Compound  Functional  Remark  Work of separation [J/m^2]
Fm-3m Ag(110) on R-3m KBiS2(10-14)  r2SCAN+rVV10  this method failed a lab check: work of separation  1.01